First-principles data

DD-RSH-CAM run on scheelite-type ScVO4 in I41/a, interstitial V (remark: further charges may be stable) finished: (+3/+5) transition level above the valence band = 1.58 eV, (+3/+5) transition level below the conduction band = 3.33 eV
HSE run on zinc-blende cadmium telluride, Na incorporated on the Cd sublattice neighboring P incorporated on the Te sublattice (Na_Cd–P_Te) (remark: the host may rearrange around Na_Cd–P_Te(0); a lower state of Na_Cd–P_Te(0) may be missing) finished: (-1/0) acceptor level above the valence band = 0.58 eV, (-1/0) acceptor level below the conduction band = 0.93 eV
r²SCAN+rVV10 with HSE06 band edges run on monoclinic antimony telluride (Sb2Te3) in C2/m, no. 12, Mg incorporated on the Sb sublattice (Mg_Sb), site multiplicity 4, Wyckoff letter i, coordinates 0.24, 0, 0.68 finished: (-1/+1) transition level above the valence band = 0.16 eV, (-1/+1) transition level below the conduction band = 0.35 eV
HSE run on Cs2Ac2ZrSe6 in C2/m, Zr on Ac's site (remark: further charges may be stable) finished: (0/+1) donor level above the valence band = 2.36 eV, (0/+1) donor level below the conduction band = 0.32 eV
r²SCAN+rVV10 with HSE06 band edges run on trigonal AgGaP2Se6 in P-31c, no. 163, Sb incorporated on the Se sublattice (Sb_Se) finished: (0/+1) donor level above the valence band = 0.39 eV, (0/+1) donor level below the conduction band = 0.97 eV, (-1/0) acceptor level above the valence band = 1.06 eV, (-1/0) acceptor level below the conduction band = 0.30 eV
DD-RSH-CAM run on monoclinic ordered Sr0.25Ca0.75HfO3 in Pm, no. 6, N incorporated on the O sublattice (N_O), 2c lattice site at (0.69, 0.31, 0.66) in reduced coordinates (remark: further charges may be stable) finished: (+2/+3) triple donor level above the valence band = 2.50 eV, (+2/+3) triple donor level below the conduction band = 5.01 eV, (+1/+2) double donor level above the valence band = 2.57 eV, (+1/+2) double donor level below the conduction band = 4.94 eV, (0/+1) donor level above the valence band = 2.86 eV, (0/+1) donor level below the conduction band = 4.65 eV
r²SCAN+rVV10 with HSE06 band edges run on tetragonal Rb2K2OI2 in I4/mmm, no. 139, Ba incorporated on the Rb sublattice (Ba_Rb) (remark: further charges may be stable) finished: (0/+1) donor level above the valence band = 2.03 eV
DD-RSH-CAM run on monoclinic rubidium lanthanum tungstate (RbLaW2O8) in C2/m, no. 12, W-on-La antisite defect (W_La) finished: (-2/0) transition level above the valence band = 4.97 eV, (-2/0) transition level below the conduction band = 1.73 eV, (-3/-2) triple acceptor level above the valence band = 5.81 eV, (-3/-2) triple acceptor level below the conduction band = 0.89 eV
DD-RSH-CAM run on luzonite-type In0.25Ga0.75N, N-on-In antisite defect (N_In) (remark: further charges may be stable) finished: (+1/+2) double donor level above the valence band = 1.04 eV, (+1/+2) double donor level below the conduction band = 1.35 eV
r²SCAN run on corundum (alumina), vacant O site neighboring H at an interstitial site (Va_O–H_i) finished: (-3/-1) transition level above the valence band = 7.07 eV
DD-RSH-CAM run on chalcopyrite CuInS2 in I-42d, In on Cu's site (remark: further charges may be stable) finished: (+1/+2) double donor level above the valence band = 1.58 eV, (+1/+2) double donor level below the conduction band = 0.05 eV, (0/+1) donor level above the valence band = 1.62 eV, (0/+1) donor level below the conduction band = 0.01 eV
HSE run on tetragonal lanthanum vanadate in I4_1/amd, no. 141, vanadium-on-La antisite defect finished: (+1/+2) double donor level above the valence band = 1.16 eV, (+1/+2) double donor level below the conduction band = 3.43 eV, (0/+1) donor level above the valence band = 2.40 eV, (0/+1) donor level below the conduction band = 2.18 eV, (-1/0) acceptor level above the valence band = 3.34 eV, (-1/0) acceptor level below the conduction band = 1.25 eV